Q: What does r²SCAN give for B8 Mg1 O6 in P-3?
A: The total magnetic moment is 0.00 μB per formula unit.

Q: What does r²SCAN give for Mg1 N4 Si1 W1 in I-4?
A: The total magnetic moment is 0.00 μB per formula unit.

Task: estimate the HSE06 result for Sr4HfTi2O10 in Cmcm.
Answer: total magnetic moment per formula unit 0.00 μB

Q: What does r2SCAN+U give for Ni15 O56 Po1 Y16 in R-3m (remark: the magnetic order is undecided)?
A: The magnetic moment per formula unit is 2.00 μB.

Q: What does r²SCAN give for Au4 Ba8 Rh1 in R-3m?
A: The total magnetic moment per formula unit is 0.83 μB.

Task: estimate the HSE06 result for B2 Cu2 K1 S6 Y1 in P-3.
Answer: total magnetic moment 0.00 μB/formula unit

Task: estimate the BEEF-vdW result for Ag1 Co3 In2 Sn2 in R3m (remark: another spin order may be lower).
Answer: total spin moment 1.16 μB/formula unit

Task: estimate the r²SCAN result for KTbGeS4 in P21 (remark: 4f moments left out).
Answer: total spin moment per formula unit 0.00 μB